First-principles data

zinc blende aluminum monophosphide (at 300 K) was studied in r2SCAN, where its cubic anharmonicity of the forces at classical thermal amplitudes as a percentage of the harmonic term equals 16, its four-phonon percentage of the total scattering rate of heat-carrying phonons equals 9 and its percentage contribution of tunneling to thermal conductivity equals 0.00.
Within r2SCAN, nickel hafnium sulfide (NiHf2S4) (space group Cm) (at 300 K) is found to have a cubic anharmonicity of the forces at classical thermal amplitudes as a percentage of the harmonic term of 17, a four-phonon percentage of the total scattering rate of heat-carrying phonons of 4 and a percentage contribution of tunneling to thermal conductivity of 1.
Within r2SCAN, lanthanum palladium oxide (La2PdO4) (space group P4/ncc) (at 600 K) is found to have a cubic anharmonicity of the forces at classical thermal amplitudes as a percentage of the harmonic term of 25, a four-phonon percentage of the total scattering rate of heat-carrying phonons of 7 and a percentage contribution of tunneling to thermal conductivity of 13.
zircon-type thulium(III) phosphate (at 600 K) was studied in r2SCAN, where its cubic anharmonicity of the forces at classical thermal amplitudes as a percentage of the harmonic term equals 18, its four-phonon percentage of the total scattering rate of heat-carrying phonons equals 9 and its percentage contribution of tunneling to thermal conductivity equals 6.
Within r2SCAN+U, yttrium manganese aluminum oxide (YMn3Al4O12) (space group Im-3) (at 600 K) is found to have a cubic anharmonicity of the forces at classical thermal amplitudes as a percentage of the harmonic term of 16, a four-phonon percentage of the total scattering rate of heat-carrying phonons of 12 and a percentage contribution of tunneling to thermal conductivity of 20.
Within r2SCAN+U, NbFeO3F (space group P21/m) (at 300 K) is found to have a cubic anharmonicity of the forces at classical thermal amplitudes as a percentage of the harmonic term of 15, a four-phonon percentage of the total scattering rate of heat-carrying phonons of 15 and a percentage contribution of tunneling to thermal conductivity of 19.
CrMn2SbO6 (space group P21/c) (at 300 K) was studied in r2SCAN+U, where its cubic anharmonicity of the forces at classical thermal amplitudes as a percentage of the harmonic term equals 15, its four-phonon percentage of the total scattering rate of heat-carrying phonons equals 21 and its percentage contribution of tunneling to thermal conductivity equals 13.
Within r2SCAN+U, aluminum chromium oxide (Al4Cr2O9) (space group P-3c1) (at 300 K) is found to have a cubic anharmonicity of the forces at classical thermal amplitudes as a percentage of the harmonic term of 11, a four-phonon percentage of the total scattering rate of heat-carrying phonons of 2 and a percentage contribution of tunneling to thermal conductivity of 3.
Within r2SCAN, sodium lead oxide (Na6PbO5) (space group I4mm) (at 300 K) is found to have a cubic anharmonicity of the forces at classical thermal amplitudes as a percentage of the harmonic term of 21, a four-phonon percentage of the total scattering rate of heat-carrying phonons of 8 and a percentage contribution of tunneling to thermal conductivity of 16.
MgMn(CO3)2 (space group R-3) (at 300 K) was studied in r2SCAN+U, where its cubic anharmonicity of the forces at classical thermal amplitudes as a percentage of the harmonic term equals 12, its four-phonon percentage of the total scattering rate of heat-carrying phonons equals 9 and its percentage contribution of tunneling to thermal conductivity equals 4.
Within r2SCAN, intermetallic Ni2In3 (space group P-3m1) (at 600 K) is found to have a cubic anharmonicity of the forces at classical thermal amplitudes as a percentage of the harmonic term of 28, a four-phonon percentage of the total scattering rate of heat-carrying phonons of 13 and a percentage contribution of tunneling to thermal conductivity of 13.
Within r2SCAN+rVV10, sodium strontium arsenide (NaSrAs) (space group P-62m) (at 600 K) is found to have a cubic anharmonicity of the forces at classical thermal amplitudes as a percentage of the harmonic term of 25, a four-phonon percentage of the total scattering rate of heat-carrying phonons of 14 and a percentage contribution of tunneling to thermal conductivity of 14.